Pt₂ThSi₂ (space group P4/nmm, #129) by DFT (r2SCAN) => K0 181 GPa